With hybrid DFT (HSE06), we obtain for In4Al2NSbAs4 [Pm, no. 6] a unit cell volume of 299.7 Å³ and a number of formula units Z of 1.